According to r2SCAN+SOC, conduction-band electrons in AgO$_7$Se$_2$Ta in Cmcm, #63 has a Seebeck coefficient at 600 K (doping 1e+18 per cm³) of -714 μV/K, a Seebeck coefficient at 600 K (doping 1e+19 per cm³) of -516 μV/K, a Seebeck coefficient at 600 K (doping 1e+20 per cm³) of -318 μV/K and a Seebeck coefficient at 600 K (doping 1e+21 per cm³) of -132 μV/K.
At the r2SCAN+rVV10 level, AgGaGeSe$_4$ in I$\bar{4}$, #82 (at 600 K) shows a median free path (heat carriers) of 24 nm, a median speed (heat carriers) of 1.6 km/s and a median lifetime (heat carriers) of 12 ps.